Computed values

revTPSS gives YScZn6 (P4/mmm) a unit-cell volume of 127.5 Å³ and a number of formula units Z of 1.

PET-OMat-S (machine-learned potential) gives the barium zirconium manganese oxide Ba₂ZrMnO₆ (P4/mmm, no. 123) a conventional cell volume (Z = 1) of 141.1 Å³.